First-principles data

## rhombohedral BaMg2RhH8 (No. 166)
r2SCAN+rVV10 results
least plasma energy over polarisations: 2.30 eV
share of sunlight that a flat surface absorbs: 73 %
plasmonic quality −ε1/ε2 at 633 nm: 0.00
reflectance at 633 nm: 13 %
transmittance of daylight through a film 10 nm thick: 67 %
contrast of the reflectance between polarisations at 633 nm: 17 points

## trigonal AgTeSe (No. 164), wavelength: 633, thickness: 10
DFT-PBEsol results
least plasma energy over polarisations: 5.33 eV
reflectance at 633 nm: 82 %
plasmonic quality −ε1/ε2 at 633 nm: 1.43
lightness L*: 93
redness a*: -1
yellowness b*: 0.00

## tetragonal SrTl4 (No. 87), wavelength: 800, thickness: 10
DFT-PBEsol results
least plasma energy over polarisations: 5.27 eV
reflectance at 800 nm: 73 %
plasmonic quality −ε1/ε2 at 800 nm: 0.54
lightness L*: 88
redness a*: -2
yellowness b*: -4

## orthorhombic Sr2AgAu (No. 38), wavelength: 633, thickness: 10
DFT-r2SCAN results
least plasma energy over polarisations: 3.69 eV
reflectance at 633 nm: 56 %
plasmonic quality −ε1/ε2 at 633 nm: 0.54
lightness L*: 77
redness a*: 6
yellowness b*: 1

## hexagonal CsSe (No. 176)
DFT-r2SCAN results
least plasma energy over polarisations: 0.36 eV
share of sunlight that a flat surface absorbs: 79 %

## LiPdAl2 (Fm-3m)
DFT-r2SCAN results
least plasma energy over polarisations: 7.27 eV
share of sunlight that a flat surface absorbs: 34 %
plasmonic quality −ε1/ε2 at 633 nm: 0.34
reflectance at 633 nm: 32 %
transmittance of daylight through a film 10 nm thick: 61 %

## Li3MgPd2Ge2 (I-42d)
DFT-r2SCAN results
least plasma energy over polarisations: 6.46 eV
share of sunlight that a flat surface absorbs: 26 %
plasmonic quality −ε1/ε2 at 633 nm: 4.19
reflectance at 633 nm: 86 %
transmittance of daylight through a film 10 nm thick: 79 %
contrast of the reflectance between polarisations at 633 nm: 1 points

## orthorhombic NaSrPt (No. 62), wavelength: 633, thickness: 10
DFT-PBEsol results
least plasma energy over polarisations: 2.58 eV
ratio of the second-greatest to the greatest of the three principal plasma energies: 0.95
reflectance at 633 nm: 39 %
plasmonic quality −ε1/ε2 at 633 nm: 0.00
lightness L*: 72
redness a*: -7

## tetragonal BaPbI (No. 129)
r2SCAN+rVV10 results
least plasma energy over polarisations: 0.43 eV
share of sunlight that a flat surface absorbs: 44 %
plasmonic quality −ε1/ε2 at 633 nm: 0.00
reflectance at 633 nm: 64 %

## hexagonal Sr2PdSiC6 (No. 187), wavelength: 800, thickness: 10
DFT-PBEsol results
least plasma energy over polarisations: 1.00 eV
reflectance at 800 nm: 66 %
plasmonic quality −ε1/ε2 at 800 nm: 0.97
lightness L*: 78
redness a*: 2
yellowness b*: 24

## L12 Pt3Ge (Pm-3m), wavelength: 800, thickness: 10
DFT-PBEsol results
least plasma energy over polarisations: 2.87 eV
ratio of the second-greatest to the greatest of the three principal plasma energies: 1
reflectance at 800 nm: 50 %
plasmonic quality −ε1/ε2 at 800 nm: 0.00
lightness L*: 85
redness a*: -7

## tetragonal BaIn2Pb2 (No. 139), wavelength: 300, thickness: 10
DFT-PBEsol results
least plasma energy over polarisations: 4.18 eV
reflectance at 300 nm: 69 %
plasmonic quality −ε1/ε2 at 300 nm: 1.27
lightness L*: 83
redness a*: 0.00
yellowness b*: -1

## trigonal ScNb3S5 (No. 156)
DFT-r2SCAN results
least plasma energy over polarisations: 0.43 eV
share of sunlight that a flat surface absorbs: 48 %
transmittance of daylight through a film 200 nm thick: 0.0 %
reflectance at 633 nm: 46 %
plasmonic quality −ε1/ε2 at 633 nm: 0.00
contrast of the reflectance between polarisations at 633 nm: 6 points

## tetragonal Ti3O4 (No. 139), wavelength: 633, thickness: 10
DFT-r2SCAN results
least plasma energy over polarisations: 2.28 eV
width of the clear window above the lowest plasmon: 1.44 eV
reflectance at 633 nm: 88 %
plasmonic quality −ε1/ε2 at 633 nm: 2.60
lightness L*: 94
redness a*: -1

## hexagonal HfP (No. 194), wavelength: 633, thickness: 10
DFT-r2SCAN results
least plasma energy over polarisations: 3.96 eV
ratio of the second-greatest to the greatest of the three principal plasma energies: 0.76
reflectance at 633 nm: 45 %
plasmonic quality −ε1/ε2 at 633 nm: 0.00
lightness L*: 71
redness a*: 3

## hexagonal La3ScBi2Sb3 (No. 193), wavelength: 633, thickness: 10
r2SCAN+rVV10 results
least plasma energy over polarisations: 2.34 eV
ratio of the second-greatest to the greatest of the three principal plasma energies: 0.42
reflectance at 633 nm: 49 %
plasmonic quality −ε1/ε2 at 633 nm: 0.00
lightness L*: 76
redness a*: -1

## orthorhombic HfTa15O35 (No. 38), wavelength: 633, thickness: 10
DFT-r2SCAN results
least plasma energy over polarisations: 0.01 eV
ratio of the second-greatest to the greatest of the three principal plasma energies: 0.99
width of the clear window above the lowest plasmon: 1.36 eV
reflectance at 633 nm: 38 %
plasmonic quality −ε1/ε2 at 633 nm: 0.00
lightness L*: 48

## Sr2Nb2O5 (P4/mmm)
DFT-r2SCAN results
least plasma energy over polarisations: 1.85 eV
share of sunlight that a flat surface absorbs: 49 %
plasmonic quality −ε1/ε2 at 633 nm: 1.17
reflectance at 633 nm: 54 %
transmittance of daylight through a film 10 nm thick: 80 %
contrast of the reflectance between polarisations at 633 nm: 22 points

## orthorhombic IrSi, wavelength: 633, thickness: 10
DFT-r2SCAN results
least plasma energy over polarisations: 1.85 eV
reflectance at 633 nm: 36 %
plasmonic quality −ε1/ε2 at 633 nm: 0.00
lightness L*: 67
redness a*: 1
yellowness b*: -6

## tetragonal Li2RaBi2 (No. 129)
r2SCAN+rVV10 results
least plasma energy over polarisations: 0.81 eV
share of sunlight that a flat surface absorbs: 50 %

## TlAg2S2 (I4/mmm)
DFT-r2SCAN results
least plasma energy over polarisations: 2.64 eV
share of sunlight that a flat surface absorbs: 68 %
transmittance of daylight through a film 200 nm thick: 11 %

## KSrBi2O6 (I-42m)
DFT-r2SCAN results
least plasma energy over polarisations: 3.40 eV
share of sunlight that a flat surface absorbs: 63 %

## tetragonal Ca3BiF4 (No. 123)
r2SCAN+rVV10 results
least plasma energy over polarisations: 0.03 eV
share of sunlight that a flat surface absorbs: 45 %
plasmonic quality −ε1/ε2 at 633 nm: 1.84
reflectance at 633 nm: 65 %

## cubic CuGaAl (No. 216), wavelength: 350, thickness: 10
DFT-r2SCAN results
least plasma energy over polarisations: 8.41 eV
ratio of the second-greatest to the greatest of the three principal plasma energies: 1
reflectance at 350 nm: 76 %
plasmonic quality −ε1/ε2 at 350 nm: 1.48
lightness L*: 72
redness a*: 5

## orthorhombic CaMgGaN (No. 59)
r2SCAN+rVV10 results
least plasma energy over polarisations: 0.82 eV
share of sunlight that a flat surface absorbs: 43 %
plasmonic quality −ε1/ε2 at 633 nm: 0.43
reflectance at 633 nm: 51 %
transmittance of daylight through a film 10 nm thick: 48 %
contrast of the reflectance between polarisations at 633 nm: 62 points

## hexagonal PdTl (No. 191), wavelength: 633, thickness: 10
DFT-PBEsol results
least plasma energy over polarisations: 3.32 eV
reflectance at 633 nm: 71 %
plasmonic quality −ε1/ε2 at 633 nm: 0.68
lightness L*: 86
redness a*: 0.00
yellowness b*: 7

## tetragonal Sc2Hf3Ti7N12 (No. 123)
DFT-r2SCAN results
least plasma energy over polarisations: 5.23 eV
share of sunlight that a flat surface absorbs: 27 %
plasmonic quality −ε1/ε2 at 633 nm: 3.07
reflectance at 633 nm: 82 %
contrast of the reflectance between polarisations at 633 nm: 9 points
ratio of the second-greatest to the greatest of the three principal plasma energies: 1

## tetragonal Ag2CdZn (No. 123), wavelength: 633, thickness: 10
DFT-r2SCAN results
least plasma energy over polarisations: 8.18 eV
reflectance at 633 nm: 71 %
plasmonic quality −ε1/ε2 at 633 nm: 1.05
lightness L*: 85
redness a*: 3
yellowness b*: 2

## tetragonal Na2Sr2Hg (No. 139), wavelength: 633, thickness: 10
DFT-PBEsol results
least plasma energy over polarisations: 3.25 eV
ratio of the second-greatest to the greatest of the three principal plasma energies: 0.85
reflectance at 633 nm: 77 %
plasmonic quality −ε1/ε2 at 633 nm: 2.10
lightness L*: 87
redness a*: 3

## tetragonal Mg3In (No. 139), wavelength: 300, thickness: 10
DFT-PBEsol results
least plasma energy over polarisations: 8.07 eV
reflectance at 300 nm: 88 %
plasmonic quality −ε1/ε2 at 300 nm: 5.19
lightness L*: 95
redness a*: 0.00
yellowness b*: 0.00

## orthorhombic KNa2Bi3 (No. 47)
r2SCAN+rVV10 results
least plasma energy over polarisations: 2.83 eV
share of sunlight that a flat surface absorbs: 38 %
plasmonic quality −ε1/ε2 at 555 nm: 1.16
reflectance at 555 nm: 63 %
contrast of the reflectance between polarisations at 555 nm: 75 points

## IrI3F2 (C2/m)
DFT-r2SCAN results
least plasma energy over polarisations: 0.60 eV
share of sunlight that a flat surface absorbs: 58 %
plasmonic quality −ε1/ε2 at 633 nm: 0.00
reflectance at 633 nm: 41 %
transmittance of daylight through a film 10 nm thick: 62 %